With DFT (PBEsol), we obtain for CaHOBr (P6₃mc) an E_f of -2.10 eV atom⁻¹.

Calculations on BaRuInP (P4/nmm) with r2SCAN+rVV10 yield a bare intraband plasma frequency ħω_p of 4.88 eV, a minimum principal-axis bare plasma energy ħω_p,min of 1.21 eV, a lowest volume plasmon energy Ep of 10.88 eV, a plasmonic quality factor −ε1/ε2 at 633 nm of 0.50, a solar absorptance αs (opaque) of 42 % and a VLT (10 nm film) of 46 %.

Calculations on a N dopant on an As site neighboring an O dopant on an As site (NAs–OAs) in zinc-blende gallium arsenide (F-43m) with hybrid DFT (HSE06) (remark: the host may rearrange around N_As–O_As(-1); shallow levels aren't counted) yield a lowest stable q of -1 e.

With r2SCAN + SOC, we obtain for AgCu2NbSe4 (P-42m) a S_undoped(900 K) with DOS scattering of 136 μV/K.

With DFT (r2SCAN), we obtain for Cu2RhF6 (Pnnm) a Cu RMS displacement per axis at 0 K of 0.047 Å, a Rh RMS displacement per axis at 0 K of 0.036 Å and a F RMS displacement per axis at 0 K of 0.065 Å.

With hybrid DFT (HSE06), we obtain for KLiBe₂P₂ (P-3m1) a calculated energy band gap of 2.13 eV.

Calculations on Fm-3m HfC(100) on Pmn21 AgCd2GaS4(100), fit 2 with r2SCAN+rVV10 (remark: this method failed a lab check: work of separation) yield an interfacial work of separation of 0.736 J/m2.

With r2SCAN+rVV10 with HSE06 band edges, we obtain for a Dy dopant on a Ga site (DyGa) in Ga₄Sb₃As (P-43m) (defect formation energy minimized over growth conditions) a formation energy at the VBM for charge state +1 of 3.02 eV, a formation energy at the VBM for charge state 0 of 2.70 eV and a formation energy at the VBM for charge state -1 of 4.01 eV.

Calculations on N on O's site in Sr6TiO8 (Fm-3m) (site 24e at 0.2 0 0, in the growth that favours it most) with r2SCAN with HSE06 band edges (remark: further charges may be stable) yield an E_form (EF at midgap) of 1.55 eV.

Calculations on A15 Ta₃Pt with MACE-MPA-0 (machine-learned potential) yield a lowest Γ-point phonon frequency excluding acoustic modes (imaginary reported as negative) of 76.24 1/cm.

Calculations on CuF2 (Pa-3) with DFT (PBEsol) yield an E_f of -1.46 eV atom⁻¹. As measured, CuF2 (P21/c) has a formation enthalpy of -539 kJ/mol (298 K).

With DFT (r2SCAN), we obtain for Sc₆Rh₅Ag (Immm) an elastic modulus c44 of 52.6 GPa, an elastic modulus c55 of 18.3 GPa and an elastic modulus c66 of 51.5 GPa.